At the HSE06 level, Li2RaGeSe4 (I-42m) shows a volume of the unit cell of 427.9 Å³ and a number of formula units Z of 2.
According to vdW-DF-cx, InBr (Cmcm) has a unit-cell volume (Z = 4) of 246.0 Å³.
According to r2SCAN, Zr2ZnIn (P4/mmm) has a unit-cell volume (Z = 1) of 80.43 Å³ and a volume per atom of 20.11 Å³.
At the PBEsol level, 2H-AlP shows a cell volume V of 81.72 Å³ and a number of atoms in the cell of 4.
According to r2SCAN, CuCaI (P-3m1) has a unit cell volume of 180.4 Å³ and a number of formula units Z of 2.
At the r2SCAN level, Pd3K2O4 (Fmmm) shows a unit cell volume (36 atoms) of 605.5 Å³.
At the PET-MAD-S 1.6 (machine-learned potential) level, YGeTe (P4/nmm) shows a unit-cell volume of 153.4 Å³ and a number of formula units Z of 2.
At the HSE03 level, GaNiNb6 (Pm-3) shows a volume of the unit cell of 132.7 Å³ and a number of atoms in the cell of 8.
At the PET-MAD-S 1.6 (machine-learned potential) level, In2YN3 (P-3m1) shows a conventional cell volume of 79.04 Å³ and a number of formula units Z of 1.
At the LDA level, GeSb2Te4 (I-4m2) shows a volume of the unit cell (Z = 2) of 431.2 Å³.
According to PBE, ZnCd2PbSe4 (P3m1) has a unit cell volume (8 atoms) of 243.2 Å³ and a volume per atom of 30.40 Å³.
According to PET-MAD-S 1.6+D3(BJ) (machine-learned potential), Ga4InAlSeS5 (Cm) has a volume of the unit cell (Z = 2) of 547.8 Å³ and a volume per atom of 22.82 Å³.